* Ca2AgN (R3m): r2SCAN worst-axis resistivity scaling figure of merit ρ0 × λ 242 ×10⁻¹⁶ Ω m²
* Rb2UBr6 (Fm-3m): r2SCAN+U opposite-spin valence band edge below the VBM 0.90 eV, energy of the other spin channel's band edge above the conduction band minimum 1.01 eV
* CaNiUS3 (Cmcm): HSE06 computed smallest direct band-gap energy Eg,dir 1.15 eV
* GaTi4N3 (P63/mmc): r2SCAN u_rms of Ga along c at 298 K 0.057 Å, √⟨u_⊥c²⟩ of Ga at 298 K 0.090 Å, u_rms of Ti along c at 298 K 0.053 Å, √⟨u_⊥c²⟩ of Ti at 298 K 0.053 Å, u_rms of N along c at 298 K 0.059 Å, √⟨u_⊥c²⟩ of N at 298 K 0.057 Å
* Cd4SeF6 (R-3m): HSE06 computed smallest direct band-gap energy Eg,dir 1.29 eV, computed Eg^SOC 1.14 eV, computed smallest same-k valence-to-conduction gap with SOC 1.14 eV
* Eu2H3I (P-3m1): r2SCAN Nv at 300 K 3.5e+18 cm⁻³, VB1–VB2 splitting in the spin channel of the VBM 0.61 eV, energy distance to the opposite-spin VBM 2.07 eV
* film of TaRu on GaP (001): r2SCAN with HSE06 band edges (remark: this method failed its lab check) barrier height ΦBn 1.05 eV, barrier height ΦBp 1.19 eV
* RbAgPuSeS2 (P21/m): r2SCAN+rVV10 density of states at the Fermi level 0.33 per eV per atom
* In4GeSe4 (Pa-3): HSE06 computed smallest direct band-gap energy Eg,dir 1.47 eV, computed Eg^SOC 1.34 eV, mass density 5.48 g cm⁻³, formation energy ΔEcp relative to the most competing phases 21 meV atom⁻¹
* Mg5In6Al (Immm): r2SCAN computed band gap Eg 0.00 eV
* C11H10ClCuN3O2 (P-1): r2SCAN+rVV10 average QTAIM charge of Cu 1.12 e, average QTAIM charge of C 0.41 e, average QTAIM charge of O -1.22 e, average QTAIM charge of N -1.34 e, average QTAIM charge of H 0.15 e, average QTAIM charge of Cl -0.74 e
* tetragonal yttrium dicarbide: LDA DOS within ~0.2 eV of EF 0.250 states/eV per atom, mean Fermi velocity ⟨vF⟩ 9.612 10⁵ m/s
* Mg3CdTe4 (P-43m), Te_Cd, at the defect's most favorable μ limit: r2SCAN+rVV10 with HSE06 band edges formation energy ΔEf with the Fermi level at the center of the bandgap 1.66 eV
* NiPd3Au3Al (C222): PBEsol relative energy vs. C2/c ordering -8.039 meV atom⁻¹
* CaRuO4F (C2/m): r2SCAN density of states effective mass for electrons 3.7 mₑ, effective conduction band density of states (300 K) 1.8e+20 cm⁻³, splitting between the lowest CB and the next like-spin CB 0.35 eV, hole effective mass mh* 48 mₑ, m*_DOS,h 24 mₑ, Nv at 300 K 2.9e+21 cm⁻³
* Mn2Ni9Ge (P4/mmm): r2SCAN worst-axis resistivity scaling figure of merit ρ0 × λ 13.0 ×10⁻¹⁶ Ω m², current spin polarisation P 62 %